Calculated properties

dilithium tetraborate (I4_1cd, no. 110) by HSEsol -> bulk modulus 40 GPa
C8H8O2 (P-1) by r²SCAN+rVV10 -> bulk modulus 14 GPa
L12 FeNi3 (Pm-3m, no. 221) by r²SCAN+D3 -> bulk modulus 219 GPa
OTe2Zn3 (Cmc2_1, no. 36) by PET-MAD-S 1.6 (machine-learned potential) -> bulk modulus 70 GPa